{"compound": "MnPd3Cu2", "space_group": "Cmmm, #65", "method": "r2SCAN", "ΔEf [eV atom⁻¹]": -0.3}
{"compound": "La4N2Te2S", "space_group": "C2/m", "system": "at 600 K", "method": "r2SCAN+rVV10", "κph [W/m·K]": 1.8, "isotopically pure lattice thermal conductivity [W/m·K]": 1.8, "polycrystalline lattice thermal conductivity (100 nm grain size) [W/m·K]": 1.5, "lattice contribution to the thermal diffusivity [mm²/s]": 1.2, "isochoric volumetric heat capacity [MJ/(m³ K)]": 1.53, "heat-capacity-weighted anharmonic phonon linewidth as a percentage of frequency": 3.3}
{"compound": "BaYPd2In4", "space_group": "Amm2, #38", "method": "r2SCAN", "optical absorption per unit volume of a small spherical particle in water between 400 and 700 nm [μm²/μm³]": 15, "optical absorption per unit volume of a small spherical particle in water between 700 and 1350 nm [μm²/μm³]": 5.9}
{"compound": "NiSi3P4", "space_group": "I-42m, #121", "method": "r2SCAN", "position of the strongest infrared absorption band [1/cm]": 501, "infrared intensity IIR of the strongest IR-active phonon [km/mol]": 927, "summed IR intensity ΣI_IR [km/mol]": 2606, "highest polar LO phonon frequency [1/cm]": 519}
{"compound": "Ni5Al", "space_group": "Cmmm, #65", "method": "r2SCAN", "principal EFG component Vzz at the Al site [×10²¹ V/m²]": -0.18, "Al quadrupolar asymmetry parameter ηQ": 0.53, "Al quadrupolar coupling constant CQ (absolute value) [MHz]": 0.654, "Al NQR frequency ν_NQR (highest line) [MHz]": 0.187}
{"compound": "TiMoPt6", "space_group": "P4/mmm, #123", "method": "PBEsol+SOC", "calculated band gap [eV]": 0.0}
{"compound": "Cs6Po2O", "space_group": "P-3m1, #164", "method": "r2SCAN+rVV10", "conduction-band density-of-states effective mass [m₀]": 0.32, "effective DOS Nc (T = 300 K) [cm⁻³]": 4.5e+18, "energy distance from the lowest conduction band to the next [eV]": 1.00, "hole effective mass [m₀]": 7.4, "density-of-states mass md* for holes [m₀]": 9.4, "hole effective density of states (Nv) at room temperature [cm⁻³]": 7.2e+20}
{"compound": "Rh3In2Se2", "space_group": "R-3m, #166", "method": "r2SCAN", "unscreened free-electron (Drude) plasma energy [eV]": 2.98, "lowest bare plasma energy over all polarisations [eV]": 2.84, "lowest plasmon excitation energy [eV]": 14.44, "interband threshold energy Eib [eV]": 0.39, "solar absorptance αs (opaque) [%]": 51, "visible light transmission (VLT) through a 10 nm film [%]": 32}
{"compound": "ScCuGe", "space_group": "P-62m, #189", "system": "neutral vacancy on the germanium sublattice (V_Ge), under Ge-rich growth conditions, 1a site at x = 0, y = 0, z = 0", "method": "r2SCAN", "formation energy without structural relaxation [eV]": 2.89, "change in total magnetization [μB]": 0.0}
{"compound": "MoTe2 (molybdenum(IV) telluride)", "space_group": "P6_3/mmc, #194", "method": "HSE06+D3", "net magnetization [μB/atom]": 0.0}
{"compound": "KSc2Ta3N6", "space_group": "P-6m2, #187", "method": "r2SCAN", "ΔEf [eV atom⁻¹]": -1.5}
{"compound": "gamma-manganese tetraphosphide", "system": "nitrogen replacing phosphorus (N_P), Wyckoff 4a (0.29, 0.06, 0.52), at the chemical potential limit that most favors the defect", "method": "r2SCAN with HSE06 band edges", "E_f(q = 0, EF = E_VBM) [eV]": 2.13, "E_f(q = -2, EF = E_VBM) [eV]": 5.28}
{"compound": "Mn4HgS4Te", "space_group": "Cm, #8", "method": "PBEsol", "ΔEf [eV atom⁻¹]": -0.3}
{"compound": "Pb2Ru2O7 (210)", "space_group": "Fd-3m, #227", "method": "r2SCAN", "remark": "perhaps lowered by a distortion", "specific surface energy [J/m^2]": 0.8}
{"compound": "In3BN2Sb2", "space_group": "Pm", "method": "HSE06+D3(BJ)", "volume [Å^3/atom]": 20}
{"compound": "Na3LaO3", "space_group": "P-31m, #162", "method": "r2SCAN", "ΔEf [eV atom⁻¹]": -2.1}